Task: estimate the r2SCAN+rVV10 result for orthorhombic LiGe2N3 (space group No. 36).
Answer: unit-cell volume (Z = 4) 263.5 Å³ and volume per atom 10.98 Å³

Q: What does r2SCAN give for cubic Ga4Cu7Zr4 (space group No. 215)?
A: The unit-cell volume (Z = 1) is 229.7 Å³ and the volume per atom is 15.31 Å³.